Computed values

| Compound | Symmetry | Method | Result |
|---|---|---|---|
| RbPdInF6 | C2 | DFT-r2SCAN | cell volume V 342.5 Å³; number of atoms in the cell 18; volume per atom 19.03 Å³ |
| TiLiO2 | C2/m, #12 | DFT-PBEsol | volume of the unit cell (16 atoms) 138.6 Å³ |
| LaAgAl3 | I-4m2 | DFT-r2SCAN | unit-cell volume (Z = 2) 211.4 Å³ |
| Ti2N2O | Cmc2_1, #36 | DFT-r2SCAN | cell volume 327.1 Å³; number of atoms in the cell 20 |